r²SCAN+rVV10 run on AlB2-type YSi2(10-11)/Nb3Sn(100) stack finished: interface separation energy = 3.17 J/m², minimum interfacial distance = 2.48 Å, work function difference (YSi2 minus Nb3Sn) = 0.475 eV
r²SCAN+rVV10 run on ZrSi2(001)/Si3Ge(112) [diamond structure (110)] stack (remark: this method failed a lab check: work of separation) finished: interface separation energy = 1.95 J/m²